Simulation summary

r2SCAN+U+rVV10 gives MoI3 (molybdenum triiodide) [#193] a mean field temperature of 418 K, a Curie Weiss temperature of -426 K, a magnon bandwidth of 71 meV and a fastest magnon speed of 37 km/s.
r2SCAN gives La2Mo3O12 [C2/c] an elastic constant (C11) of 133 GPa, an elastic constant (C12) of 38.9 GPa, an elastic constant (C13) of 42.9 GPa, an elastic constant (C22) of 72.5 GPa, an elastic constant (C23) of 35.8 GPa and an elastic constant (C33) of 114 GPa.
r2SCAN predicts that γ-iron disilicide has a density of states within about 0.2 eV of the Fermi level of 0.844 states/eV per atom and a mean Fermi velocity of 4.270 10⁵ m/s.
r2SCAN gives TaCoP2 [Pnma] an interband ε2 (0.5 eV) of 54, an interband ε2 (0.75 eV) of 34, an interband ε2 (1 eV) of 27, an interband ε2 (1.25 eV) of 19, an interband ε2 (1.5 eV) of 16 and an interband ε2 (2 eV) of 16.
RPBE predicts that chalcopyrite cadmium tin arsenide [#122] has an energy of formation of -0.1 eV/atom. As measured, CdSnAs2 (I-42d) has a formation enthalpy of -60.7 kJ/mol, or -0.157 eV/atom.
r2SCAN gives LiMnF4 [P21/c] a computed band gap of 1.5 eV.
r2SCAN+rVV10 with HSE06 band edges gives a P63/mmc La(0001) contact to Fm-3m BaS(100) (remark: this method failed a lab check: a barrier's change between two metals on one substrate) an electron barrier of 0.227 eV and a hole barrier of 2.84 eV.
PBEsol gives Rb2BeO2 [#139] an elastic constant C13 of 21.90 GPa, an elastic constant C33 of 73.00 GPa, an elastic constant C44 of 4.89 GPa, a Poisson's ratio (Hill average) of 0.348, a longitudinal speed of sound in a polycrystal of 3.633 km/s and a transverse speed of sound in a polycrystal of 1.754 km/s.
r2SCAN predicts that CePu4Co3 [#127] has a states at the Fermi level of 1.11 per eV per atom.
r2SCAN+rVV10 predicts that BaAu2S2 [#141] has a bulk modulus of 42 GPa.
HSE06 gives CsPdTc2O8 [#12] a computed band gap of 1.2 eV.
r2SCAN+rVV10 gives Tb7FeI12 [#148] a nearest neighbours (Tb–Fe) of 2.61 Å and a nearest neighbours (Tb–I) of 3.03 Å.
r2SCAN+rVV10 gives C30H20Cu4N2O16 [#2] an energy above hull of 224 meV/atom, a cohesive energy of 5.27 eV/atom and a density of 2.07 g/cm³.
optB88-vdW predicts that RbGaAsH [#186] (remark: doubtful: it includes the strain energy of another functional's geometry) has an energy of formation of -0.5 eV/atom.
r2SCAN shifted to the HSE06 gap gives Li2PbHfF8 [#82] a refractive index at long wavelengths of 1.61, an electronic permittivity of 2.58, a refractive index at 589 nm of 1.62, a birefringence at long wavelengths of 0.012, a birefringence at 589 nm of 0.012 and a Abbe number of 57.
PET-OMat-S (machine-learned potential) predicts that HfPdNiCu [#47] has a shear modulus (Hill average) of 38.84 GPa, a Young's modulus (Hill average) of 107.8 GPa, a Poisson's ratio (Hill average) of 0.388, a longitudinal speed of sound in a polycrystal of 4.282 km/s, a transverse speed of sound in a polycrystal of 1.831 km/s and an elastic Debye temperature of 252.1 K.